Calculations on WPt3In2 [P4/mmm, No. 123] (on the lattice of WNi3In2) with SCAN+rVV10 yield a DOS within ~0.2 eV of EF of 0.491 states/eV per atom.

With SCAN+rVV10, we obtain for a (10-11) slab of aluminum diboride (AlB2) [P6/mmm, No. 191] (14.2 Å film) a DOS within ~0.2 eV of EF of 0.081 states/eV per atom.

With DFT-r2SCAN, we obtain for Ti2Ni4SnGa [P4/mmm] a DOS within ~0.2 eV of EF of 0.823 states/eV per atom.

With DFT-PBEsol, we obtain for Mn5Pd [P4/mmm, No. 123] (remark: doubtful) a DOS within ~0.2 eV of EF of 1.323 states/eV per atom, a spin polarization around the Fermi energy of 1.59 %, a VRH shear modulus G of 100.9 GPa, an aggregate Young's modulus Y (VRH) of 251.3 GPa, a stiffness matrix element C11 of 355.0 GPa and a stiffness matrix element C12 of 17.55 GPa.

With LAK, we obtain for CuTi2Sb3 [P-4m2] (+5.4% shear strain between [100] and [001]) a DOS within ~0.2 eV of EF of 0.661 states/eV per atom.

With r²SCAN+D3(BJ), we obtain for HfSnPtTe6 [P3m1, No. 156] a DOS within ~0.2 eV of EF of 0.275 states/eV per atom.

With mBEEF, we obtain for Y4PSe2S [P2/m] a DOS within ~0.2 eV of EF of 0.355 states/eV per atom.

Calculations on SrPd2Al3 [P6/mmm, No. 191] with HISS yield a DOS within ~0.2 eV of EF of 0.478 states/eV per atom.

Calculations on MgPd2Ag [Fm-3m, No. 225] with optB88-vdW yield a DOS within ~0.2 eV of EF of 0.204 states/eV per atom and an average electron speed at the Fermi level of 9.440 10⁵ m/s.

With DFT-PBEsol, we obtain for Hf4PbC2As [P-6m2, No. 187] a DOS within ~0.2 eV of EF of 0.273 states/eV per atom.

Calculations on ZrAl3-type Pd3In [I4/mmm] (+1% uniaxial strain along [001]) with WC (remark: doubtful: the average over energy may be far from the value at the Fermi level itself, and can even change the other way) yield a DOS within ~0.2 eV of EF of 0.443 states/eV per atom.

With DFT-r2SCAN, we obtain for VNbW2C2 [Pm] (on the lattice of TaNbW2C2) a DOS within ~0.2 eV of EF of 0.453 states/eV per atom, an intraband plasma frequency ωp (isotropic average) of 4.996 eV and a ρ × λ (directional average) of 10.76 10⁻¹⁶ Ω m².

Calculations on AlZn [Cm] (on the lattice of AlCu) with DFT-r2SCAN yield a DOS within ~0.2 eV of EF of 0.316 states/eV per atom, an intraband plasma frequency ωp (isotropic average) of 11.23 eV and a ρ × λ (directional average) of 5.588 10⁻¹⁶ Ω m².

With DFT-r2SCAN, we obtain for AgCuZnAl [F-43m, No. 216] a DOS within ~0.2 eV of EF of 0.171 states/eV per atom and an average electron speed at the Fermi level of 15.08 10⁵ m/s.

With WC, we obtain for TaTiMn [Imma, No. 74] a DOS within ~0.2 eV of EF of 0.733 states/eV per atom.

Calculations on In4NPAs2 [R3m, No. 160] (-1% uniaxial strain along [1-100]) with DFT-HSE06 yield a DOS within ~0.2 eV of EF of 0.056 states/eV per atom, an energy relative to the unstrained structure of 0.530 meV atom⁻¹ and a σ (uniaxial, tension positive) of -0.734 GPa.